First-principles data

Crystal, Space group, Functional, Result
intermetallic Sc6Rh5Ir, Cmmm, DFT-r2SCAN, mean Bader charge (Sc) 1.59 e; mean Bader charge (Rh) -1.51 e; mean Bader charge (Ir) -1.95 e
Sc3AlC3 (scandium aluminum carbide), Pmma, DFT-r2SCAN, elastic constant (C44) 66.7 GPa; elastic constant (C55) 63.2 GPa; elastic constant (C66) 56.7 GPa
wurtsalt ZnZrN2, P3m1, DFT-r2SCAN, bulk over shear modulus 2.17; longitudinal sound speed 7.06 km/s; transverse sound speed 3.77 km/s; mean sound speed 4.22 km/s; Debye temperature 544 K; minimum lattice thermal conductivity 1.5 W/(m K)
Nb3Se4S2, P3m1, r2SCAN+rVV10, nearest neighbours (Nb–S) 2.50 Å; nearest neighbours (Nb–Se) 2.60 Å